Calculated properties

1. intermetallic La6MgCo2 in Immm: r2SCAN meta-GGA plasma frequency 1.86 eV, rms Fermi velocity 1.83 ×10⁵ m/s, resistivity times mean free path 28.4 ×10⁻¹⁶ Ω m², lowest plasma frequency 1.71 eV, highest plasma frequency 2.03 eV, resistivity times mean free path along best axis 24.9 ×10⁻¹⁶ Ω m²